compound  space group  system  functional  remark  result
CaPt3Si2  C2/m  -  DFT-r2SCAN  -  Ca 3d partial density of states at the Fermi level per eV per Ca atom 0.22; Pt 5d partial density of states at the Fermi level per eV per Pt atom 0.20; Si 3p partial density of states at the Fermi level per eV per Si atom 0.26
Sc2MnGeC  P4/mmm  -  DFT-r2SCAN  -  logarithmic volume derivative of the magnetic moment 0.64; bulk modulus of elasticity 109 GPa
CaAlSiO4(OH)  P2_12_12_1  -  DFT-r2SCAN  -  conduction-band effective mass along a 0.42 m₀; electron effective mass along b 0.43 m₀; me*[001] 0.46 m₀
TiTe4  P4/mcc  -  PBEsol + SOC  -  electron–phonon coupling constant λ 0.22; share of the total EPC constant due to the three lowest-frequency phonon branches 37 %; superconducting transition temperature 0.00 K; anisotropic Tc 0.00 K; electronic specific heat coefficient γ including electron-phonon enhancement 3.5 mJ/(K² mol of formula units); density of states at the Fermi level for both spins 0.24 per eV per atom
CaBe2P2  P-3m1  -  DFT-r2SCAN  -  bulk-to-shear modulus ratio 1.30; longitudinal sound velocity 8.33 km/s; vt 5.13 km/s; average elastic wave velocity vm 5.66 km/s; Debye temperature 669 K; minimum lattice thermal conductivity κ_min 1.6 W m-1 K-1
La2PdAu3Ge4  P4mm  -  DFT-r2SCAN  -  average imaginary part of the interband relative permittivity (800–2500 nm) 27
InTiVF6  C2/c  -  r²SCAN+U  -  elastic modulus c11 63.6 GPa; elastic modulus c12 40.1 GPa; elastic modulus c13 25.5 GPa; elastic modulus c22 69.8 GPa; elastic modulus c23 27.0 GPa; elastic modulus c33 34.1 GPa
Tl4SrMn3F12(1 0 0) slab  Im-3m  terminated by a half-occupied layer of Tl4F2 over F, from the bulk band edges  r²SCAN+U  -  surface ionization potential (IP) 4.63 eV
YLuCl2Br4  C2  -  HSE06+BSE  doubtful  lowest direct exciton binding energy 0.967 eV; energy of the lowest optically active exciton 4.399 eV; index of refraction n at a wavelength of 589 nm accounting for electron-hole attraction 2.006
RhPd2  I4/mmm  -  DFT-r2SCAN  -  elastic modulus c11 342 GPa; elastic modulus c12 99.0 GPa; elastic modulus c13 159 GPa; elastic modulus c33 280 GPa; elastic modulus c44 112 GPa; elastic modulus c66 60.1 GPa
V2Fe3Ge2  R3m  (10-11) surface, ending in Ge over Fe, V, Fe, Ge and Fe  DFT-r2SCAN  -  WF 4.47 eV
ordered AlSb0.5As0.5  I-42d  valence-band holes  HSE06 + SOC  -  maximum S²σ/τ at room temperature for abs(S) ≥ 100 μV/K 6.8 ×10¹⁰ W/(m K² s); maximum S²σ/τ at 600 K for abs(S) ≥ 100 μV/K 25 ×10¹⁰ W/(m K² s)